When AgBiSeBr2 (C2/m) is calculated with HSE06+D3, the unit cell volume (20 atoms) is 535.4 Å³ and the volume per atom is 26.77 Å³.
We ran DFT (LDA) on Bi2InGaO6 (P-6m2) and found that its cell volume is 141.6 Å³ and its number of formula units Z is 1.
We ran DFT-r2SCAN on Hg2SSe (P-4m2, tetragonal) and found that its unit-cell volume is 222.1 Å³ and its number of formula units Z is 2.
We ran HSE12s on the magnesium zinc oxide MgZnO2 (P4/mmm, tetragonal) and found that its unit cell volume is 37.53 Å³ and its number of formula units Z is 1.
We ran DFT-r2SCAN on Np6PuO12 (R-3) and found that its volume of the unit cell (hexagonal axes) is 873.2 Å³ and its number of atoms in the cell is 57.
We ran DFT-r2SCAN on Ga12Al6Ge (R-3) and found that its conventional cell volume (hexagonal axes, 57 atoms) is 1072 Å³ and its volume per atom is 18.80 Å³.
We ran LAK on In2SbAs (P-4m2, tetragonal) and found that its unit cell volume is 134.9 Å³, its number of formula units Z is 1 and its volume per atom is 33.73 Å³.
When Mg3SeTe2 (Cc, monoclinic) is calculated with DFT-r2SCAN, the unit cell volume is 746.0 Å³ and the number of formula units Z is 4.
We ran DFT-r2SCAN on Hf4InC2S (P-6m2) and found that its cell volume V is 129.8 Å³, its number of formula units Z is 1 and its volume per atom is 16.23 Å³.
When Ga2BiSbO8 (Cmmm, orthorhombic) is calculated with DFT (LDA), the unit cell volume (24 atoms) is 269.8 Å³.
When the Ti-V-Ir compound Ti2V2Ir (I4/mmm, tetragonal) is calculated with PET-OMAD-S (machine-learned potential), the cell volume V is 141.0 Å³ and the number of formula units Z is 2.
When the titanium molybdenum silicide Ti4MoSi3 (Cmmm, orthorhombic) is calculated with DFT-PBEsol, the volume of the unit cell (16 atoms) is 231.5 Å³.
When GeTi2C2Sn (P3m1, trigonal) is calculated with DFT-PBE, the unit cell volume is 102.3 Å³ and the number of formula units Z is 1.
When BaCuSn2 (Cmcm) is calculated with DFT-HSE06, the conventional cell volume (16 atoms) is 441.0 Å³.
We ran DFT (LDA) on KMgN3O6 (R3, rhombohedral) and found that its unit-cell volume (hexagonal axes) is 367.2 Å³, its number of formula units Z is 3 and its volume per atom is 11.13 Å³.
When trisodium borate (Na3BO3) (P-62m, hexagonal) is calculated with DFT-r2SCAN, the unit cell volume is 77.77 Å³ and the number of atoms in the cell is 7.
We ran DFT-r2SCAN on BiCdO2I (Cmcm, orthorhombic) and found that its unit-cell volume (Z = 4) is 425.2 Å³.
When ZnAl4Sb4S (R3m) is calculated with DFT-r2SCAN, the unit-cell volume (hexagonal axes, Z = 3) is 830.1 Å³.
When CdSnSCl2 (Cmcm, orthorhombic) is calculated with DFT (LDA), the cell volume (Z = 4) is 464.8 Å³ and the volume per atom is 23.24 Å³.
We ran DFT-r2SCAN on dimagnesium tricarbide (Mg2C3) (C2/m, monoclinic) and found that its unit cell volume is 108.8 Å³ and its number of atoms in the cell is 10.
We ran DFT-PBEsol on the scandium bismuth indium oxide ScBi2InO6 (R3, rhombohedral) and found that its unit cell volume (hexagonal axes) is 417.0 Å³, its number of formula units Z is 3 and its volume per atom is 13.90 Å³.
When Mg4Si2O7(OH)2·H2O (Cm, monoclinic) is calculated with r²SCAN+rVV10, the unit cell volume (40 atoms) is 455.2 Å³.
When Mg3Hg2Se5 (R3m) is calculated with DFT-r2SCAN, the cell volume V (hexagonal axes, 30 atoms) is 827.1 Å³.
We ran DFT-r2SCAN on TeSeO4 (Ima2) and found that its unit cell volume is 377.8 Å³ and its number of formula units Z is 4.